At the DFT-LDA level, nickel niobate [Pbcn] shows a ΔHf of -2.5 eV/atom.
According to r2SCANh, cobalt dititanate [Cmcm] has a ΔHf of -2.9 eV/atom.
According to r2SCAN+rVV10, Au1 Bi1 O5 S1 [P-421m] has a ΔHf of -1.0 eV/atom.
At the DFT-LDA level, Ba2 Cu1 Pt1 Sb2 [P-6m2] (remark: doubtful: it includes the strain energy of another functional's geometry) shows a ΔHf of -0.8 eV/atom.
According to r2SCAN+rVV10+SOC, W3Nb [Pmm2] has a ΔHf of 0.1 eV/atom.
At the DFT (PBEsol) level, Hf1 N4 V3 [I4/mmm] shows a ΔHf of -1.3 eV/atom.
According to r2SCAN+U, Mn2 O24 P6 Ti3 W1 [R3] has a ΔHf of -2.6 eV/atom.
At the rVV10 level, C1 In2 Sc2 [R-3m] (remark: doubtful: it includes the strain energy of another functional's geometry) shows a ΔHf of -0.4 eV/atom.
At the r2SCAN meta-GGA level, C3 Hf2 Tl2 Zr2 [P-3m1] (nonmagnetic calculation) shows a ΔHf of -0.7 eV/atom.
According to r2SCAN meta-GGA, F6 Ni1 Pb1 [R-3] has a ΔHf of -2.2 eV/atom.
At the r2SCAN meta-GGA level, CuGa2Si2N5 [P1] shows a ΔHf of -0.8 eV/atom.
At the optB86b-vdW level, Au1 Lu1 P2 [P4/nmm] (remark: doubtful: it includes the strain energy of another functional's geometry) shows a ΔHf of -0.7 eV/atom.
According to r2SCAN+U, Cd1 F9 K3 Ni2 [P-3m1] has a ΔHf of -2.7 eV/atom.
According to r2SCAN+rVV10, Mn1 S3 Se3 Sn2 [Cm] (remark: doubtful: it includes the strain energy of another functional's geometry) has a ΔHf of -0.5 eV/atom.
At the PET-OMat-S (machine-learned potential) level, Ag1 Ni2 Sn1 [F-43m] shows a ΔHf of 0.1 eV/atom.
According to DFT (PBEsol), Si9 Sn1 [R3m] has a ΔHf of 0.1 eV/atom.
At the r2SCAN meta-GGA level, C3 Fe1 Sc3 [Cmcm] shows a ΔHf of -0.5 eV/atom.
At the r2SCAN meta-GGA level, B9 Rb4 Se9 [P-1] shows a ΔHf of -0.7 eV/atom.
According to PBEsol+D3(BJ), AgAuB2O4 [C2] (remark: doubtful: it includes the strain energy of another functional's geometry) has a ΔHf of -1.4 eV/atom.
According to r2SCAN meta-GGA, Ag1 La3 Ru1 [Pnma] has a ΔHf of -0.3 eV/atom.
At the SevenNet-0+D3(BJ) (machine-learned potential) level, O6 Sb1 Sc1 Sr2 [R-3] shows a ΔHf of -2.9 eV/atom.
At the r2SCAN+rVV10 level, Ag3 P1 Se4 [I-42m] shows a ΔHf of -0.1 eV/atom.
At the r2SCAN meta-GGA level, Sc6Ge [C2/c] shows a ΔHf of -0.3 eV/atom.
According to r2SCAN meta-GGA, As1 Rh1 Sb1 [P21/c] has a ΔHf of -0.6 eV/atom.